Simulation summary

C10H8O6Zn (C2/c) by r²SCAN+rVV10 => constant-volume heat capacity (Cv, 50 K) 52 J/(mol K), constant-volume heat capacity (Cv, 100 K) 112 J/(mol K), constant-volume heat capacity (Cv, 200 K) 195 J/(mol K), constant-volume heat capacity (Cv, 298 K) 260 J/(mol K), constant-volume heat capacity (Cv, 600 K) 408 J/(mol K), constant-volume heat capacity (Cv, 1000 K) 503 J/(mol K)
MnTiVSe4 (Cm) by r²SCAN => constant-volume heat capacity (Cv, 50 K) 49.0 J/(mol K), constant-volume heat capacity (Cv, 100 K) 112.0 J/(mol K), constant-volume heat capacity (Cv, 200 K) 154.0 J/(mol K), constant-volume heat capacity (Cv, 298 K) 164.5 J/(mol K), constant-volume heat capacity (Cv, 600 K) 172.2 J/(mol K), constant-volume heat capacity (Cv, 1000 K) 173.6 J/(mol K)
AgNb2F12 (P-1) by r²SCAN+rVV10 => constant-volume heat capacity (Cv, 50 K) 88 J/(mol K), constant-volume heat capacity (Cv, 100 K) 174 J/(mol K), constant-volume heat capacity (Cv, 200 K) 264 J/(mol K), constant-volume heat capacity (Cv, 298 K) 308 J/(mol K), constant-volume heat capacity (Cv, 600 K) 352 J/(mol K), constant-volume heat capacity (Cv, 1000 K) 366 J/(mol K)
LiN3 (C2/m) by r²SCAN => constant-volume heat capacity (Cv, 50 K) 10.0 J/(mol K), constant-volume heat capacity (Cv, 100 K) 32.8 J/(mol K), constant-volume heat capacity (Cv, 200 K) 57.2 J/(mol K), constant-volume heat capacity (Cv, 298 K) 68.0 J/(mol K), constant-volume heat capacity (Cv, 600 K) 83.2 J/(mol K), constant-volume heat capacity (Cv, 1000 K) 91.2 J/(mol K)
Mn3Co8Si5 (Pm-3m) by r²SCAN => constant-volume heat capacity (Cv, 50 K) 29 J/(mol K), constant-volume heat capacity (Cv, 100 K) 147 J/(mol K), constant-volume heat capacity (Cv, 200 K) 296 J/(mol K), constant-volume heat capacity (Cv, 298 K) 347 J/(mol K), constant-volume heat capacity (Cv, 600 K) 386 J/(mol K), constant-volume heat capacity (Cv, 1000 K) 394 J/(mol K)
Ca3Al2Si2 (Immm) by r²SCAN => constant-volume heat capacity (Cv, 50 K) 34.3 J/(mol K), constant-volume heat capacity (Cv, 100 K) 94.5 J/(mol K), constant-volume heat capacity (Cv, 200 K) 143.5 J/(mol K), constant-volume heat capacity (Cv, 298 K) 158.9 J/(mol K), constant-volume heat capacity (Cv, 600 K) 170.1 J/(mol K), constant-volume heat capacity (Cv, 1000 K) 172.9 J/(mol K)
Ag3TaSe2S2 (Cmm2) by r²SCAN+rVV10 => constant-volume heat capacity (Cv, 50 K) 78.4 J/(mol K), constant-volume heat capacity (Cv, 100 K) 131.2 J/(mol K), constant-volume heat capacity (Cv, 200 K) 173.6 J/(mol K), constant-volume heat capacity (Cv, 298 K) 187.2 J/(mol K), constant-volume heat capacity (Cv, 600 K) 196.0 J/(mol K), constant-volume heat capacity (Cv, 1000 K) 198.4 J/(mol K)
YPt2B (P6222) by r²SCAN => constant-volume heat capacity (Cv, 50 K) 34.0 J/(mol K), constant-volume heat capacity (Cv, 100 K) 60.0 J/(mol K), constant-volume heat capacity (Cv, 200 K) 78.4 J/(mol K), constant-volume heat capacity (Cv, 298 K) 86.8 J/(mol K), constant-volume heat capacity (Cv, 600 K) 95.6 J/(mol K), constant-volume heat capacity (Cv, 1000 K) 98.4 J/(mol K)